Within PBEsol+DMFT, Li2Pd5Sb [I4/mmm, No. 139] is found to have a max. long-lived d moment (PM state) of 0.018 Bohr magnetons, a largest equal-time local magnetic moment of any d shell of 0.650 Bohr magnetons and a quasi-particle mass in units of the bare band mass of 1.023.